DFT results

- AgAuMgSr in R3m: HSEsol volume of the conventional unit cell (hexagonal axes) 300.9 Å³, number of atoms in the cell 12
- Pt₇Hf in Fm3̄m: PET-OMAD-S (machine-learned potential) volume of the conventional unit cell (32 atoms) 491.7 Å³
- ZrYS₃ in Pnma: DFT-r2SCAN volume of the conventional unit cell (Z = 4) 400.8 Å³
- Cu₂K₂GeS₄ in C222: DFT-HSE06 volume of the conventional unit cell 393.5 Å³, number of formula units Z 2
- AlAuS₂ in R3̄m: r²SCAN+D3(BJ) volume of the conventional unit cell (hexagonal axes) 227.8 Å³, number of formula units Z 3
- V₆CSe₂ in C2/m: DFT-PBEsol volume of the conventional unit cell 228.1 Å³, number of atoms in the cell 18
- AlCo₂Mo in Fm3̄m: PW91 (remark: doubtful) volume of the conventional unit cell 205.4 Å³, number of atoms in the cell 16
- Bi₆Ag₃Pt₂Ni in R3̄: mBEEF volume of the conventional unit cell (hexagonal axes) 843.5 Å³, number of atoms in the cell 36
- Mg₂HgS₂Se in P3m1: DFT (LDA) volume of the conventional unit cell (6 atoms) 145.9 Å³
- Sn₅MnSr₄O₁₆ in C2/m: r²SCANh volume of the conventional unit cell (Z = 2) 754.0 Å³, volume per atom 14.50 Å³
- Al₃BN₄ in P4̄3m: MACE-MPA-0 (machine-learned potential) volume of the conventional unit cell 75.61 Å³, number of atoms in the cell 8
- Al₄P₃As in Pmm2: PET-OMat-S (machine-learned potential) volume of the conventional unit cell (8 atoms) 172.0 Å³
- AlGaInAs₃ in P3m1: DFT-PBEsol volume of the conventional unit cell (Z = 1) 147.3 Å³
- Mo₂HfO in Cmmm: DFT-PBEsol volume of the conventional unit cell (8 atoms) 113.6 Å³
- SnGe₃C₆ in I4̄m2: PET-OMAD-S (machine-learned potential) volume of the conventional unit cell 226.7 Å³, number of formula units Z 2, volume per atom 11.34 Å³
- Sn₃ZnO₄ in P4mm: rev-vdW-DF2 volume of the conventional unit cell (Z = 1) 141.3 Å³, volume per atom 17.67 Å³